DFT results

According to r2SCAN, Li2CdSiS4 in P-421m has a volume of 21.0 Å³ per atom. According to HSE06, Rb2NaGaCl6 (rubidium sodium gallium chloride) in P-3m1 has a theoretical band gap of 4.73 eV. At the r²SCAN+rVV10 level, BaMgBiH in P3m1 shows an occupation n_5p per Ba atom of 6.0, a DOS-weighted average of E − E_VBM over occupied Ba 5p states of -13.12 eV, an occupation n_6s per Bi atom of 1.8, a DOS-weighted average of E − E_VBM over occupied Bi 6s states of -9.81 eV, an occupation n_6p per Bi atom of 5.0 and a DOS-weighted average of E − E_VBM over occupied Bi 6p states of -1.13 eV. According to r2SCAN, LiB13C2 in Imma has a specific heat c_v at 298 K of 1.04 J/(g K). According to PET-OMAD-S (machine-learned potential), Zn2CdHgSe4 (zinc cadmium mercury selenide) in I-42m has a polycrystalline shear modulus in the Voigt-Reuss-Hill approximation of 20.88 GPa, an aggregate Young's modulus Y (VRH) of 55.68 GPa, an elastic stiffness coefficient c11 of 71.78 GPa, an elastic stiffness coefficient c12 of 46.68 GPa, an elastic stiffness coefficient c13 of 47.70 GPa and an elastic stiffness coefficient c33 of 74.17 GPa. According to HSE06, the silicon-carbon pair (Si_Hf–C_O) in monoclinic hafnium dioxide in P2_1/c (remark: C_O–Si_Hf(+6) has rearranged away from the named sites; C_O–Si_Hf(+6) may not be converged; the host may rearrange around C_O(+6); C_O(+6) may not be converged) has a pairing energy (energy cost of separating the pair) for C_O^+6 + Si_Hf^0 → (C_O-Si_Hf)^+6 of 2.62 eV. According to r2SCAN, the (2 1 0) face of Sc-Pt-Ga compound ScPtGa in Pnma (top layer Pt, then Sc) has a surface relaxation Δz of the outer Pt atoms (relative to the slab center, outward positive) of -0.28 Å. According to r²SCAN+rVV10, C14H15NO2S in P-1 has a theoretical minimum direct energy gap of 4.35 eV. At the r²SCAN + SOC level, Rb2AgNbS4 (rubidium silver niobium sulfide) in Fddd shows a spin splitting of the valence band of 0.00 meV, a k-linear spin-splitting coefficient of the valence band of 0.00 eV Å, a spin-splitting energy ΔE (CB) of 0.00 meV and a conduction-band spin-splitting coefficient α of 0.00 eV Å. At the r2SCAN level, the Ca-Al-Bi compound Ca6Al2Bi in Immm shows a number of electrons per f.u. not assigned to any atom of 0.31. At the PET-OMat-S (machine-learned potential) level, the Li-Zr-Pt-Ga compound LiZrPtGa in F-43m shows a softest optical mode frequency at q = 0 (negative if unstable) of 151.4 cm-1, a mean phonon thermal conductivity κ_ph at a temperature of 300 K of 7.514 W/m-K and a lattice thermal conductivity (κ_xx + κ_yy + κ_zz)/3 at 300 K with one isotope per element of 7.703 W/m-K. According to r2SCAN, uranium oxysulphide (UOS) in P4/nmm has a formation enthalpy of -2.83 eV/atom.